First-principles data

We ran HSE06 on LiCuSc2Te4 in #121 and found that its lowest optical phonon frequency at Γ (imaginary shown as negative) is 44.53 cm-1. When Ba12In3O4 in #204 is calculated with r2SCAN+rVV10, the cell volume per atom is 34.7 Å³/atom. When electrons in B4C in Cm is calculated with HSE06 + SOC, the Seebeck coefficient S at T = 900 K and doping concentration 1e+18 cm⁻³ is -743 μV/K, the Seebeck coefficient S at T = 900 K and doping concentration 1e+19 cm⁻³ is -545 μV/K, the Seebeck coefficient S at T = 900 K and doping concentration 1e+20 cm⁻³ is -349 μV/K and the Seebeck coefficient S at T = 900 K and doping concentration 1e+21 cm⁻³ is -167 μV/K. When Sr4Si2O7F2 in #14 is calculated with r2SCAN, the shear modulus of elasticity is 43.0 GPa, the Young modulus is 109 GPa, the Poisson's ratio σ is 0.27, the calculated density is 3.95 g/cm^3, the bulk modulus −V(∂P/∂V) is 78.4 GPa and the A^U is 0.10. We ran HSE06 + SOC on electron transport in LaAl(BO3)2 in #148 and found that its peak thermoelectric power factor per relaxation time at 600 K is 38 ×10¹⁰ W/(m K² s). When Ca4In5 in P63/mmc is calculated with r2SCAN, the bulk elastic modulus is 36 GPa. When TiNbAl in #62 is calculated with r2SCAN, the ε″ (interband, 0.5 eV) is 58, the ε″ (interband, 0.75 eV) is 51, the ε″ (interband, 1 eV) is 42, the ε″ (interband, 1.25 eV) is 36, the ε″ (interband, 1.5 eV) is 30 and the ε″ (interband, 2 eV) is 27. We ran r2SCAN on Ni13Pt3 in #38 and found that its shortest Ni–Ni distance is 2.45 Å and its Ni–Pt nearest-neighbor distance is 2.49 Å. We ran r2SCAN+rVV10 on MgAl2Se4 in #166 and found that its shear modulus of elasticity is 20.2 GPa, its Young modulus is 51.1 GPa, its Poisson's ratio σ is 0.27, its calculated density is 3.90 g/cm^3, its bulk modulus −V(∂P/∂V) is 33.5 GPa and its A^U is 1.6. When Al2W3O12 in #60 is calculated with HSE06, the formation energy is -2.44 eV/atom. When HfB2O5 in #144 is calculated with r2SCAN, the net magnetic moment μ is 0.00 Bohr magnetons per atom. We ran r2SCAN on Ba2Zn2Ge in #12 (remark: metallic, and in good metals electrons carry most of the heat) and found that its ratio of bulk modulus to shear modulus is 1.67, its speed of sound (longitudinal) is 3.23 km/s, its transverse elastic wave velocity v_t is 1.87 km/s, its v_m is 2.07 km/s, its Debye temperature is 196 K and its κ_min is 0.39 W/(m·K). When LiTl2Rh3F12 in #166 is calculated with r2SCAN, the hull distance is 18 meV per atom, the cohesive energy of the solid is 3.82 eV/atom, the calculated density is 5.87 g/cm^3 and the formation enthalpy with spin-orbit coupling is -1.988 eV/atom. We ran PBEsol on InGa4P3Sb2 in Imm2 (+1.6% uniaxial strain along [001]) and found that its cell volume per atom is 24.4 Å³/atom. We ran r2SCAN on Ga2O3 in P63/mmc (at 300 K) and found that its 3rd-order/2nd-order force ratio in percent for thermal displacements with classical statistics is 14, its 100 × τ_4ph⁻¹/τ_total⁻¹ for heat-carrying modes is 6 and its percentage contribution of tunneling to thermal conductivity is 9. When ordered Na1.5Li0.5BF5 in #12 is calculated with PBEsol, the cell volume per atom is 12.8 Å³/atom.